WAs2 (Cmc21) by DFT-r2SCAN -> EFG Vzz (W) 14.5 ×10²¹ V/m², electric field gradient asymmetry η at the tungsten nucleus 0.88
AlHf4N2 (Cmcm) by DFT-r2SCAN -> elastic constant C11 305 GPa, elastic constant C12 126 GPa, elastic constant C13 120 GPa, elastic constant C22 283 GPa, elastic constant C23 140 GPa, elastic constant C33 303 GPa
BiSiTe3 (P-31m) by r²SCAN and r²SCAN+rVV10 -> highest infrared-active longitudinal optical mode frequency 354 cm^-1
Na2LuMoO8P (Ibca), nitrogen substituting for oxygen, 16f (0.04, 0.13, 0.77) by r²SCAN with HSE06 band edges (remark: further charges may be stable) -> zero-phonon line for electron capture in charge state 0 3.12 eV, Franck–Condon shift for electron capture at charge 0 1.39 eV, average phonon energy ⟨ħω⟩ for electron trapping at a defect of charge 0 75 meV, configuration-coordinate crossing-point barrier for electron capture by the 0 charge state 0.54 eV, PL peak position for radiative electron capture by the 0 charge state 1.73 eV, PL FWHM (300 K, electron capture, initial charge 0) 0.80 eV
rhombohedral bismuth triiodide by r²SCAN shifted to the HSE06 gap + SOC -> calculated absorption threshold measured from the band-gap energy 0.04 eV, threshold energy for direct absorption of 10 per micrometer 2.04 eV, α at 589 nm (direct transitions only) 12 per μm, ideal solar cell efficiency η (thickness L = 0.5 μm, direct absorption) 24.4 %
film of NiSi2 on InAs(001) by r²SCAN with HSE06 band edges (remark: this method failed a lab check: a barrier's change between two contacts on one III–V crystal; this method failed a lab check: a barrier's change between two nitrides or other such compounds on Si or Ge) -> φBn -0.466 eV, φBp 0.715 eV
Ni2CuTe3 (P21/m) by r²SCAN+rVV10 -> E_exf 24.7 meV/Å^2, energy cost per atom of exfoliating a layer 78 meV per atom, monolayer density of states at the Fermi level 0.24 per eV per atom, work function of the layer 4.68 eV, layer thickness between outermost atomic planes 3.89 Å
Ti(10-10) (P63/mmc)/BaTe2(100) (I4/mcm) by r²SCAN+rVV10 -> shortest interatomic distance across the interface 2.62 Å, interface dipole potential step ΔV 0.07 eV